Simulation summary

## HfSe4Sn (C2/m)
r²SCAN+rVV10 results
single-layer work function Φ: 6.14 eV
layer thickness between outermost atomic planes: 3.14 Å
interlayer d-spacing of the bulk: 6.29 Å
closest interlayer contact distance: 3.81 Å